Simulation summary

r²SCAN+rVV10 gives a SrS(100)/Ba₃As₂O₈(0001) junction a separation work of 0.392 J m-2, a smallest cross-interface atomic separation of 2.75 Å and an interfacial dipole energy of 1.40 eV.

r²SCAN+rVV10 gives BiOCl(001) with a Fe(110) overlayer (remark: this method failed a lab check: a work of adhesion's change between two substrates) an ideal work of separation (W_sep) of 0.66 J m-2, an adhesion work (no more than twice the surface energy of the metal) of 0.66 J m-2 and an angle of contact of 140 deg.

r²SCAN+rVV10 predicts that a BaSnF₆(011̄2)/InP(110) junction has a separation work of 0.413 J m-2, a smallest cross-interface atomic separation of 2.30 Å and an interfacial dipole energy of -0.0980 eV.

r²SCAN+rVV10 predicts that a LaZn(100)/monoclinic Ga₂O₃(100) junction (remark: this method failed a lab check: work of separation) has a separation work of 1.86 J m-2.

r²SCAN+rVV10 gives a hexagonal GaN(112̄0)/Cu₂ZnSnS₄(100) junction a separation work of 1.03 J m-2, a smallest cross-interface atomic separation of 1.69 Å and an interfacial dipole energy of -0.450 eV.

r²SCAN+rVV10 gives a K₃As(0001)/Cu₂O(111) junction a separation work of 1.28 J m-2, a smallest cross-interface atomic separation of 2.41 Å and an interfacial dipole energy of -3.11 eV.

r²SCAN+rVV10 gives an Al(100)/Cu₂HgSiTe₄(001) junction (remark: this method failed a lab check: work of separation) a separation work of 0.964 J m-2.

r²SCAN+rVV10 gives Fm-3m SrF2(110) on P-4m2 InGaP2(100) [zincblende (110)], fit 3 a separation work of 0.424 J m-2, a smallest cross-interface atomic separation of 1.87 Å and an interfacial dipole energy of -1.79 eV.

r²SCAN+rVV10 gives R-3m Sb(01-15) on F-43m AlAs(110) (remark: this method failed a lab check: work of separation) a separation work of 0.350 J m-2.

r²SCAN+rVV10 gives a MgAu(110)/MgF₂(110) junction (remark: this method failed a lab check: work of separation) a separation work of 0.60 J m-2.

r²SCAN+rVV10 predicts that an AlSb(110)/TiO₂(110) [P4₂/mnm] junction has a separation work of 0.54 J m-2, a smallest cross-interface atomic separation of 1.77 Å and an interfacial dipole energy of -0.56 eV.

r²SCAN+rVV10 gives a CoSi(100)/WP₂(010) junction a separation work of 1.96 J m-2, a smallest cross-interface atomic separation of 2.07 Å and a ΔΦ (CoSi relative to WP₂) of -0.443 eV.

r²SCAN+rVV10 gives a CaSb₂O₆(101̄2)/ZnGa₂S₄(100) junction, fit 2 a separation work of 0.541 J m-2, a smallest cross-interface atomic separation of 1.81 Å and an interfacial dipole energy of -0.310 eV.

r²SCAN+rVV10 gives a Pt₂Si(101)/cubic ZrO₂(110) junction (remark: this method failed a lab check: work of separation) a separation work of 0.980 J m-2.

r²SCAN+rVV10 gives baddeleyite-type HfO₂(001) with an In(101) overlayer (remark: this method failed a lab check: a work of adhesion's change between two substrates) an ideal work of separation (W_sep) of 0.67 J m-2, an adhesion work (no more than twice the surface energy of the metal) of 0.67 J m-2 and an angle of contact of 72 deg.

r²SCAN+rVV10 predicts that a CdZnTe₂(100) [zincblende (110)]/Ag₂SiS₃(001) junction has a separation work of 0.34 J m-2, a smallest cross-interface atomic separation of 2.66 Å and an interfacial dipole energy of 0.29 eV.

r²SCAN+rVV10 predicts that a CaF₂(111)/CdF₂(111) junction has a separation work of 1.20 J m-2, a smallest cross-interface atomic separation of 2.34 Å and an interfacial dipole energy of -0.307 eV.

r²SCAN+rVV10 gives a TiP₂S₆(110)/SrTe(100) junction a separation work of 0.25 J m-2, a smallest cross-interface atomic separation of 3.23 Å and an interfacial dipole energy of 0.76 eV.

r²SCAN+rVV10 gives a RuAl(111)/hexagonal MoS₂(0001) junction (remark: this method failed a lab check: work of separation) a separation work of 1.72 J m-2.

r²SCAN+rVV10 gives a ThS₂(001)/WSe₂(0001) junction a separation work of 0.373 J m-2, a smallest cross-interface atomic separation of 3.24 Å and an interfacial dipole energy of 0.864 eV.

r²SCAN+rVV10 predicts that a Sr₄P₂O(101)/Bi₂Te₂S(0001) junction has a separation work of 0.60 J m-2 and a smallest cross-interface atomic separation of 2.52 Å.

r²SCAN+rVV10 gives a Ho₂O₃(100)/RbHgF₃(100) junction a separation work of 2.25 J m-2, a smallest cross-interface atomic separation of 1.98 Å and an interfacial dipole energy of -1.04 eV.

r²SCAN+rVV10 predicts that a Lu(0001)/V₂AlC(0001) junction has a separation work of 3.64 J m-2, a smallest cross-interface atomic separation of 2.76 Å and a ΔΦ (Lu relative to V₂AlC) of -1.22 eV.

r²SCAN+rVV10 predicts that a HfTe₅(010)/YMg(100) junction has a separation work of 1.26 J m-2, a smallest cross-interface atomic separation of 2.65 Å and a ΔΦ (HfTe₅ relative to YMg) of 0.87 eV.

r²SCAN+rVV10 gives a Ca₂Si(001)/KF(100) junction a separation work of 0.415 J m-2, a smallest cross-interface atomic separation of 2.32 Å and an interfacial dipole energy of 2.76 eV.

r²SCAN+rVV10 predicts that a hexagonal BN(0001)/tetragonal ZrO₂(101) junction has a separation work of 0.63 J m-2, a smallest cross-interface atomic separation of 1.51 Å and an interfacial dipole energy of 0.07 eV.

r²SCAN+rVV10 gives an InBi(001)/LaMg(111) junction, fit 3 a separation work of 2.20 J m-2, a smallest cross-interface atomic separation of 3.09 Å and a ΔΦ (InBi relative to LaMg) of 1.85 eV.

r²SCAN+rVV10 predicts that a SrHBr(001)/AgInSe₂(101) junction has a separation work of 0.163 J m-2, a smallest cross-interface atomic separation of 3.20 Å and an interfacial dipole energy of -0.0800 eV.

r²SCAN+rVV10 gives a HfSe₂(0001)/RbHoSe₂(0001) junction a separation work of 0.368 J m-2, a smallest cross-interface atomic separation of 3.32 Å and an interfacial dipole energy of 3.38 eV.

r²SCAN+rVV10 gives a Pd₂Ge(101̄0)/Ru(0001) junction a separation work of 3.52 J m-2, a smallest cross-interface atomic separation of 2.46 Å and a ΔΦ (Pd₂Ge relative to Ru) of -0.444 eV.

r²SCAN+rVV10 gives Pt(001) on Al2O3(0001) (corundum structure) (remark: this method failed a lab check: a work of adhesion's change between two substrates) an ideal work of separation (W_sep) of 1.33 J m-2, an adhesion work (no more than twice the surface energy of the metal) of 1.33 J m-2 and an angle of contact of 118 deg. Experiment gives Pt on Al2O3 a work of adhesion of 1.817 J/m² (solid metal, grain boundary groove).

r²SCAN+rVV10 predicts that a MgNb₂O₆(110)/SrSi₆N₈(010) junction has a separation work of 1.51 J m-2, a smallest cross-interface atomic separation of 1.66 Å and an interfacial dipole energy of -0.32 eV.